Simulation summary

With r²SCAN, we obtain for Zr5In4Ga in P4/mmm a bulk modulus of 102 GPa. Calculations on K5Pb24 in I-43m with r²SCAN (remark: metallic, and in good metals electrons carry most of the heat) yield a bulk over shear modulus of 3.78, a longitudinal sound speed of 2.20 km/s, a transverse sound speed of 0.97 km/s, a mean sound speed of 1.10 km/s, a Debye temperature of 102 K and a minimum lattice thermal conductivity of 0.22 W/(m K). Calculations on Ti2InN in P63/mmc with r²SCAN yield a bulk modulus of 151 GPa. Calculations on rhombohedral CuSiAsS in No. 160 with r²SCAN yield a distance to the next valence band of 0.00 eV. With r²SCAN+rVV10, we obtain for P6₃/mmc MoS₂ (0001)/P4/nmm SrTiN₂ (001) a work of separation of 0.59 J/m², a shortest distance across of 3.22 Å and an interface dipole of 1.85 eV. Calculations on tetragonal FeZnI₄ in No. 82 with r²SCAN+U+rVV10 yield an energy above hull of 23 meV/atom, a density of 4.73 g/cm³ and a formation energy with spin-orbit coupling of -0.512 eV/atom. Calculations on 2H-InCuO₂ in No. 194 with HSE06 yield a calculated least direct gap of 2.63 eV. Calculations on K3ScF6 in P21/c with r²SCAN yield an energy above hull of 0.0 meV/atom, a cohesive energy of 4.75 eV/atom and a density of 2.67 g/cm³. With r²SCAN+U, we obtain for rhombohedral NiGeB₂O₆ in No. 148 (600 K) a frequency below which heat is carried in 100 nm grains (50%) of 135 cm-1 and a frequency below which heat is carried in 100 nm grains (90%) of 330 cm-1. Calculations on B on Si's site in orthorhombic SiS2 in Ibam with HSE06 yield a transition level above valence band (0/-1) of 1.10 eV and a transition level below conduction band (0/-1) of 2.74 eV. With r²SCAN, we obtain for monoclinic Ga₈Ag₂Pd in No. 12 a calculated band gap of 0.0 eV. Calculations on NaCl-type HgTe (under 3 GPa pressure) with SCAN yield a density of states within about 0.2 eV of the Fermi level of 0.536 states/eV per atom and a mean Fermi velocity of 9.186 10⁵ m/s. With r²SCAN+rVV10, we obtain for NiPSe3 in C2/m (at 600 K) a lattice thermal conductivity within one 100 nm grain (a) of 3.9 W/(m K), a lattice thermal conductivity within one 100 nm grain (b) of 3.6 W/(m K) and a lattice thermal conductivity within one 100 nm grain (c) of 0.76 W/(m K). With r²SCAN, we obtain for tetragonal Ga₄Rh₃Fe in No. 123 a largest spin moment within a sphere of 2.45 μB. Calculations on holes in Na8SnSi6O18 in R-3m with r²SCAN with spin–orbit coupling (remark: The holes are so heavy that they may hop rather than move in bands, which the calculation assumes) yield a highest power factor over relaxation time (300 K) of 9.6 ×10¹⁰ W/(m K² s), a highest power factor over relaxation time (600 K) of 10 ×10¹⁰ W/(m K² s) and a highest power factor over relaxation time (900 K) of 10 ×10¹⁰ W/(m K² s). Calculations on hexagonal VRb₆P₄ in No. 186 with r²SCAN+rVV10 yield a resistivity times mean free path along worst axis of 153 ×10⁻¹⁶ Ω m² and a spin polarisation of current of -100 %.